DFT results

According to DFT (LDA), cubic mercury(II) telluride (space group F4̄3m, cubic) has a volume of the conventional unit cell (8 atoms) of 268.8 Å³.

According to BKS (force field), α-cristobalite silicon(IV) oxide has a cell volume (Z = 4) of 158.1 Å³ and a volume per atom of 13.18 Å³.

According to DFT-HSE06, AlN₆W₅ (space group P3m1, trigonal) has a cell volume (12 atoms) of 136.5 Å³ and a volume per atom of 11.38 Å³.

At the DFT-PBEsol level, NiO (space group R-3m) shows a volume of the unit cell (hexagonal axes, 6 atoms) of 52.42 Å³.

According to DFT-HSE06, CoMn (space group Pnma, orthorhombic) has a unit cell volume of 78.86 Å³ and a number of formula units Z of 4.

According to GFN1-xTB (tight binding), OSn₆ (space group P3̄1m, trigonal) has a unit-cell volume of 126.4 Å³, a number of atoms in the cell of 7 and a volume per atom of 18.06 Å³.

According to DFT-r2SCAN, LaFeH3 (space group Pm-3m) has a volume of the conventional unit cell of 51.35 Å³ and a number of atoms in the cell of 5.

At the DFT-r2SCAN level, LiMgBO₃ (lithium magnesium borate) (space group P2₁3, cubic) shows a unit cell volume of 246.7 Å³, a number of formula units Z of 4 and a volume per atom of 10.28 Å³.

According to SCAN, IrNb (space group Pmma, orthorhombic) has a unit-cell volume of 185.7 Å³ and a number of formula units Z of 6.

According to r2SCAN+rVV10, HfCl₄ (hafnium(IV) chloride) (space group P2/c, monoclinic) has a cell volume V (Z = 2) of 268.3 Å³.

According to DFT-r2SCAN, C15 Laves phase BaPd₂ (space group Fd3̄m, cubic) has a unit cell volume (Z = 8) of 514.6 Å³.

According to DFT-r2SCAN, RuCo2Ni (space group P-6m2) has a unit cell volume of 46.49 Å³, a number of formula units Z of 1 and a volume per atom of 11.62 Å³.

At the DFT-r2SCAN level, LiBi2SbO6 (space group P21/c) shows a conventional cell volume (Z = 2) of 256.2 Å³.

At the MS-B86bl level, HfIr₃Ru₃Sc₃Zr₂ (space group Imm2, orthorhombic) shows a cell volume V of 405.6 Å³ and a number of formula units Z of 2.

At the DFT-PBE level, In4Ga2As3Sb3 (space group P3m1) shows a cell volume V (12 atoms) of 379.3 Å³.

At the r2SCAN+U+rVV10 level, Br₆Cs₂KNi (space group P3̄m1, trigonal) shows a cell volume of 365.4 Å³, a number of formula units Z of 1 and a volume per atom of 36.54 Å³.

According to vdW-DF3-opt2, IrKTe₂ (space group P6₃/mmc, hexagonal) has a cell volume V of 225.5 Å³ and a number of atoms in the cell of 8.

At the DFT-PBE level, C₂NbW (space group Pnma, orthorhombic) shows a unit cell volume (Z = 4) of 176.3 Å³ and a volume per atom of 11.02 Å³.

At the r2SCAN+rVV10 level, Cd₃Cl₈Na₂ (space group C2/m, monoclinic) shows a cell volume of 659.4 Å³ and a number of formula units Z of 2.

At the DFT-r2SCAN level, CrNi₈ (space group I4/mmm, tetragonal) shows a unit cell volume (18 atoms) of 193.7 Å³.

At the PET-OMat-S (machine-learned potential) level, 2H-LiNbS₂ shows a unit cell volume (8 atoms) of 128.4 Å³.

According to DFT-r2SCAN, Sn3GeO8 (space group C2/c) has a unit-cell volume of 533.8 Å³ and a number of atoms in the cell of 48.

At the r2SCAN+rVV10 level, MoSeTe (space group Cm, monoclinic) shows a conventional cell volume (Z = 6) of 420.9 Å³.

According to DFT-HSE06, CoRuSi₂Zr (space group I4̄m2, tetragonal) has a cell volume (10 atoms) of 142.9 Å³.